Simulation summary

Compound & Space group & Functional & Result \\
\hline
TiVCu3Pb3 & P4mm & DFT-PBEsol & conventional cell volume (8 atoms) 143.3 Å³ \\
InSbSTe2 & R3m & PBE+D3(BJ) & unit cell volume (hexagonal axes, 15 atoms) 417.3 Å³; volume per atom 27.82 Å³ \\
Al2Se3 & Imm2 & DFT (LDA) & unit cell volume 236.5 Å³; number of atoms in the cell 10; volume per atom 23.65 Å³ \\
MoReTe4 & P-6m2 & DFT (LDA) & unit-cell volume (Z = 1) 146.1 Å³; volume per atom 24.34 Å³ \\
Zn2TiSnO6 & R3 & MACE-MPA-0 (machine-learned potential) & volume of the unit cell (hexagonal axes, 30 atoms) 341.4 Å³ \\
MgNi2Al & Fm-3m & DFT-PBEsol & unit cell volume 200.1 Å³; number of atoms in the cell 16; volume per atom 12.50 Å³ \\
Mn2FeRh4Sb & Pmmn & DFT (r2SCAN) & volume of the unit cell (Z = 2) 234.6 Å³ \\
In3BSbAs3 & R3m & hybrid DFT (HSE06) & volume of the conventional unit cell (hexagonal axes, 24 atoms) 620.2 Å³ \\
GaSbI & C2/m & r²SCAN+rVV10 & cell volume V (12 atoms) 433.2 Å³ \\
Ti4GaPb & P-6m2 & hybrid DFT (HSE06) & cell volume V (6 atoms) 104.3 Å³ \\
Li3PO2F4 & P-421m & hybrid DFT (HSE06) & unit cell volume (20 atoms) 248.4 Å³ \\
NiAs-type MgSe & - & DFT (r2SCAN) & conventional cell volume 82.24 Å³; number of atoms in the cell 4 \\